Simulation summary

W₂MoReSe₈ (space group Pmm2, No. 25) | rev-vdW-DF2 | cell volume (12 atoms): 246.0 Å³ | volume per atom: 20.50 Å³
Sc₂NbB₆ (space group P6/mmm, No. 191) | HSE | cell volume: 85.69 Å³ | number of formula units Z: 1 | volume per atom: 9.521 Å³
In3Ga2Sb5 (space group I-4m2) | GGA-PBEsol | cell volume: 643.4 Å³ | number of atoms in the cell: 20
body-centered cubic nickel | GGA-PBEsol | cell volume (2 atoms): 21.19 Å³
In₅P₂Bi₃ (space group I4̄m2, No. 119) | MACE-MPA-0 (machine-learned potential) | cell volume (Z = 2): 682.6 Å³ | volume per atom: 34.13 Å³
CuC₆H₁₀O₄N₂·2H₂O (space group P2₁, No. 4) | r2SCAN+rVV10 | cell volume: 472.1 Å³ | number of formula units Z: 2
Zn₂Si₂P₃Sb (space group C2, No. 5) | PET-OMat-S (machine-learned potential) | cell volume: 340.7 Å³ | number of formula units Z: 2
Co₂NiIr₂ (space group P1̄, No. 2) | r²SCAN | cell volume (Z = 2): 123.2 Å³ | volume per atom: 12.32 Å³
ScSbTe (space group Pnma) | r²SCAN | cell volume: 307.6 Å³ | number of formula units Z: 4
Zn₅CdS₂Se₄ (space group P1, No. 1) | r²SCAN | cell volume: 270.8 Å³ | number of atoms in the cell: 12
Ca2ZnO2Br2 (space group C2/m) | r2SCAN+D3(BJ)-ATM | cell volume (Z = 2): 268.5 Å³ | volume per atom: 19.18 Å³
Pb₃GeSe₄ (space group Pm3̄m, No. 221) | GGA-PBEsol | cell volume: 214.0 Å³ | number of formula units Z: 1
CsKPdBr₄ (space group Pmmm, No. 47) | PET-OMat-S (machine-learned potential) | cell volume: 284.1 Å³ | number of atoms in the cell: 7 | volume per atom: 40.59 Å³
Cd₄SiGeO₈ (space group F4̄3m, No. 216) | r²SCAN | cell volume: 678.7 Å³ | number of formula units Z: 4
ZrCrGe (space group I4/mmm, No. 139) | r²SCAN (remark: doubtful: the cells may be in different spin or electronic states, so their differences needn't come from the stated change) | cell volume (12 atoms): 195.2 Å³
MnCrF₇ (space group C2, No. 5) | r2SCAN+U+rVV10 | cell volume (Z = 4): 401.8 Å³
TiRhSn (space group P6₃/mmc, No. 194) | r²SCAN | cell volume: 100.7 Å³ | number of formula units Z: 2
AuScHg₂ (space group Fm3̄m, No. 225) | GGA-PBE | cell volume: 326.6 Å³ | number of formula units Z: 4
YFe₄Al₈ (space group I4/mmm, No. 139) | r²SCAN | cell volume: 379.9 Å³ | number of formula units Z: 2
Ga₂PSb (space group R3m, No. 160) | PET-OMat-S (machine-learned potential) | cell volume (hexagonal axes): 304.2 Å³ | number of atoms in the cell: 12
magnesium silicon arsenide (space group R3̄m, No. 166) | MACE-MPA-0 (machine-learned potential) | cell volume (hexagonal axes, Z = 3): 225.4 Å³
Hf₄Ge₄SeS₃ (space group I4mm, No. 107) | DFT-LDA | cell volume (24 atoms): 404.7 Å³
zinc blende SiGe (space group F4̄3m, No. 216) | GFN1-xTB (tight binding) | cell volume: 185.2 Å³ | number of atoms in the cell: 8
Pb₂HfZrO₆ (space group R3m, No. 160) | GGA-PBE | cell volume (hexagonal axes): 444.9 Å³ | number of formula units Z: 3